First-principles data

Q: What does DFT (r2SCAN) give for BaSrYNbO6 (P-1)?
A: The oxygen 2p occupation number per atom is 5.1 and the normalized first moment of the occupied O 2p projected density of states about the VBM is -1.54 eV.

Q: What does r2SCAN+rVV10 give for (NH4)2SnCl6 (Fm-3m)?
A: The nitrogen 2p occupation number per atom is 4.2, the normalized first moment of the occupied N 2p projected density of states about the VBM is -7.52 eV, the hydrogen 1s occupation number per atom is 0.4, the normalized first moment of the occupied H 1s projected density of states about the VBM is -7.52 eV, the tin 5s occupation number per atom is 1.1 and the normalized first moment of the occupied Sn 5s projected density of states about the VBM is -7.89 eV.

Q: What does DFT (r2SCAN) give for LaPd9In2 (P4/mmm)?
A: The lanthanum 5d occupation number per atom is 2.2, the mean energy of the filled lanthanum 5d states measured from the Fermi level is -2.76 eV, the lanthanum 4f occupation number per atom is 0.3, the mean energy of the filled lanthanum 4f states measured from the Fermi level is -2.26 eV, the palladium 4d occupation number per atom is 9.3 and the mean energy of the filled palladium 4d states measured from the Fermi level is -2.42 eV.

Task: estimate the r2SCAN+rVV10 result for RbAs4O6I (P6/mmm).
Answer: rubidium 4p occupation number per atom 6.0, normalized first moment of the occupied Rb 4p projected density of states about the VBM -9.53 eV, arsenic 4s occupation number per atom 1.4, normalized first moment of the occupied As 4s projected density of states about the VBM -7.94 eV, arsenic 4p occupation number per atom 1.8 and normalized first moment of the occupied As 4p projected density of states about the VBM -4.92 eV

Q: What does DFT (r2SCAN) give for LaRh3Sn2 (P6mm)?
A: The tin 5s occupation number per atom is 1.3, the mean energy of the filled tin 5s states measured from the Fermi level is -8.26 eV, the tin 5p occupation number per atom is 2.6 and the mean energy of the filled tin 5p states measured from the Fermi level is -3.55 eV.

Q: What does DFT (r2SCAN) give for Pt9Ga3B4 (P-62c)?
A: The boron 2p occupation number per atom is 2.5 and the mean energy of the filled boron 2p states measured from the Fermi level is -5.34 eV.

Task: estimate the DFT (r2SCAN) result for Sc3VPt12 (P4/mmm).
Answer: scandium 3d occupation number per atom 1.9, mean energy of the filled scandium 3d states measured from the Fermi level -3.19 eV, vanadium 3d occupation number per atom 3.7, mean energy of the filled vanadium 3d states measured from the Fermi level -2.29 eV, platinum 5d occupation number per atom 8.9 and mean energy of the filled platinum 5d states measured from the Fermi level -3.53 eV

Q: What does DFT (r2SCAN) give for Sr3RhTiO7 (I4mm)?
A: The rhodium 4d occupation number per atom is 6.9, the mean energy of the filled rhodium 4d states measured from the Fermi level is -3.92 eV, the titanium 3d occupation number per atom is 2.0, the mean energy of the filled titanium 3d states measured from the Fermi level is -4.14 eV, the oxygen 2p occupation number per atom is 5.1 and the mean energy of the filled oxygen 2p states measured from the Fermi level is -3.17 eV.

Task: estimate the DFT (r2SCAN) result for Sr3Pd6Sn2 (Im-3m).
Answer: palladium 4d occupation number per atom 9.5, mean energy of the filled palladium 4d states measured from the Fermi level -2.84 eV, tin 5s occupation number per atom 1.5, mean energy of the filled tin 5s states measured from the Fermi level -7.80 eV, tin 5p occupation number per atom 3.0 and mean energy of the filled tin 5p states measured from the Fermi level -3.09 eV

Q: What does DFT (r2SCAN) give for TlY(AsO4)2 (I-4m2)?
A: The thallium 6s occupation number per atom is 0.7, the normalized first moment of the occupied Tl 6s projected density of states about the VBM is -5.18 eV, the thallium 6p occupation number per atom is 0.7, the normalized first moment of the occupied Tl 6p projected density of states about the VBM is -3.31 eV, the yttrium 4d occupation number per atom is 1.1 and the normalized first moment of the occupied Y 4d projected density of states about the VBM is -2.61 eV.

Task: estimate the DFT (r2SCAN) result for HfRhIn (Cmcm).
Answer: hafnium 5d occupation number per atom 2.9, mean energy of the filled hafnium 5d states measured from the Fermi level -2.48 eV, rhodium 4d occupation number per atom 8.3, mean energy of the filled rhodium 4d states measured from the Fermi level -2.80 eV, indium 5s occupation number per atom 1.0 and mean energy of the filled indium 5s states measured from the Fermi level -6.79 eV

Task: estimate the DFT (r2SCAN) result for Rb2Zr(IO3)6 (R-3).
Answer: oxygen 2p occupation number per atom 4.9 and normalized first moment of the occupied O 2p projected density of states about the VBM -2.19 eV